{"compound": "AgMgNiF₆", "space_group": "No. 15", "system": "(0 0 1) surface plane, half a plane of Ag termination above 3 F, from the bulk band edges", "method": "HSE06", "valence band maximum below the vacuum level [eV]": 8.73}
{"compound": "NaUP₃O₁₁", "space_group": "No. 14", "system": "(0 1 0) surface plane, Na (out of NaO) termination above O (out of NaO), 2 O, O, O, P, PO, O, U, PO, 2 O, O, O, 2 O, PO, U, O, PO, P, O, O, 2 O, NaO, NaO and 2 O, from the bulk band edges", "method": "r2SCAN", "valence band maximum below the vacuum level [eV]": 6.92}
{"compound": "CsNa2Bi", "space_group": "Fm-3m", "system": "(110) surface, 11.5 Å film", "method": "r²SCAN+D3(BJ)", "valence band maximum below the vacuum level [eV]": 2.36}
{"compound": "CdAlAsTe", "space_group": "R3m", "system": "(11-20) surface", "method": "r2SCAN", "valence band maximum below the vacuum level [eV]": 5.31}
{"compound": "ordered BeHg₀.₅Zn₀.₅S₂", "space_group": "No. 8", "system": "(0 1 0) surface plane, 3.7 Å film", "method": "r2SCAN", "valence band maximum below the vacuum level [eV]": 6.71}
{"compound": "CuAlSeS", "space_group": "Cc", "system": "(110) surface, ending in Se over Al, from the bulk band edges", "method": "HSE06", "valence band maximum below the vacuum level [eV]": 6.20}
{"compound": "Hg₂CdSeS₂", "space_group": "No. 36", "system": "(1 0 0) surface plane, HgS termination above CdSe, from the bulk band edges", "method": "r²SCAN+rVV10", "valence band maximum below the vacuum level [eV]": 5.20}
{"compound": "marshite (CuI)", "system": "(1 0 0) surface plane", "method": "r²SCAN+rVV10", "valence band maximum below the vacuum level [eV]": 5.21, "expt.": "CuI (F-43m): surface ionisation energy 6 eV (photoemission threshold)"}
{"compound": "La₃NbO₇", "space_group": "No. 20", "system": "(0 1 1) surface plane, O termination above O and O, from the bulk band edges", "method": "HSE06", "valence band maximum below the vacuum level [eV]": 6.68}
{"compound": "alpha'-Sr₂SiO₄", "space_group": "No. 62", "system": "(0 0 1) surface plane", "method": "r2SCAN", "valence band maximum below the vacuum level [eV]": 4.47}
{"compound": "SrCuSb", "space_group": "P63/mmc", "system": "(11-20) surface, 6.7 Å film", "method": "r2SCAN", "valence band maximum below the vacuum level [eV]": 3.93}
{"compound": "wurtzite-derived ZnTiN₂", "system": "(1 1 0) surface plane, TiN termination above N, from the bulk band edges", "method": "HSE06", "valence band maximum below the vacuum level [eV]": 5.55}